Compound & Symmetry & Case & Method & Result \\
\hline
RbTlCaCl4 & I4mm & - & r²SCAN+rVV10 & nearest neighbours (Ca–Cl) 2.63 Å; nearest neighbours (Tl–Cl) 3.00 Å; nearest neighbours (Rb–Cl) 3.13 Å \\
Ba2WO3F4 & Cc & Cl_O defect, 4a position with (x, y, z) = (0.06, 0.41, 0.18) & r²SCAN with HSE06 band edges & emission width at 300 K (hole capture at charge 0) 0.74 eV \\
SrBiO3 & P21/c & - & HSE06 & theoretical band gap 1.39 eV \\
In0.125Ga0.875Sb/Al0.875Ga0.125Sb on InAs(001) & - & - & HSE06+SOC & electron barrier from the first layer into the second 0.457 eV; hole barrier from the first layer into the second 0.433 eV; theoretical first layer's gap 0.468 eV; theoretical second layer's gap 1.358 eV \\
CrRhCl6 & C2 & - & r²SCAN+SOC & magnetic anisotropy constant 0.013 MJ/m³; magnetic anisotropy energy 0.014 meV per magnetic atom; spin magnetisation 0.20 T \\
Hf2TiNiCu2Al3 & Amm2 & - & r²SCAN & interband ε2 (0.5 eV) 47; interband ε2 (0.75 eV) 55; interband ε2 (1 eV) 43; interband ε2 (1.25 eV) 33; interband ε2 (1.5 eV) 26; interband ε2 (2 eV) 22 \\
InB5P3Sb3 & P3m1 & - & r²SCAN & density 5.054 g/cm³; mean distance to the nearest neighbour 2.102 Å; lattice constant a 3.374 Å; lattice constant c 20.90 Å; mean distance from the B site to its 4 nearest neighbours 2.106 Å \\
CdH10C8O12 & P-1 & - & r²SCAN+rVV10 & mean Bader charge (Cd) 1.47 e; mean Bader charge (H) 0.65 e; mean Bader charge (C) 0.88 e; mean Bader charge (O) -1.25 e \\